{"formula": "CoTiO3", "sg": "R-3", "xc": "r2SCAN+U", "average net Bader charge per Co atom [e]": 1.44, "average net Bader charge per Ti atom [e]": 2.35, "average net Bader charge per O atom [e]": -1.26}
{"formula": "Mn3Si (trimanganese silicide)", "sg": "Pm-3n, #223", "xc": "DFT-LDA", "magnetic moment per atom [μB/atom]": 0.2}
{"formula": "Ti12ZnGa3", "sg": "P4/mmm, #123", "xc": "DFT (PBEsol)", "D(E) averaged from about 0.4 eV below to about 0.4 eV above EF [states/eV per atom]": 1.103}
{"formula": "Cs5PaS5", "sg": "C2", "xc": "r2SCAN+rVV10", "E_hull [meV atom⁻¹]": 5, "cohesive energy per atom [eV per atom]": 3.93, "ρ_calc [g cm⁻³]": 4.15, "SOC-corrected formation energy [eV per atom]": -1.563}